DFT results

Calculations on hexagonal V2PbBaSe6 (space group P-6m2) with PET-OMat-S (machine-learned potential) yield a cell volume (Z = 1) of 247.7 Å³ and a volume per atom of 24.77 Å³.